Calculated properties

Calculations on InPOS3 (P1) (fixed GaPOS3 cell) with B3PW91 yield a calculated Eg (direct) of 4.136 eV. Calculations on Na3YPa2Te6 (C2/m) with r²SCAN+rVV10 yield an Y 4d partial density of states at the Fermi level per eV per Y atom of 0.95, a Pa 6d partial density of states at the Fermi level per eV per Pa atom of 0.38, a Pa 5f partial density of states at the Fermi level per eV per Pa atom of 2.19, a Te 5s partial density of states at the Fermi level per eV per Te atom of 0.003 and a Te 5p partial density of states at the Fermi level per eV per Te atom of 0.037. With r2SCAN, we obtain for Re2RhBa4O12 (R3m) an average QTAIM charge of Ba of 1.64 e, an average QTAIM charge of Rh of 1.37 e, an average QTAIM charge of Re of 2.87 e and an average QTAIM charge of O of -1.14 e. With r2SCAN, we obtain for Ga4Zn7Y3 (C2/m) a perceptual lightness L* of 81, an a* coordinate in CIELAB color space of 1, a CIE 1976 b* coordinate of 2 and a chroma in the CIE L*a*b* colour space of 2.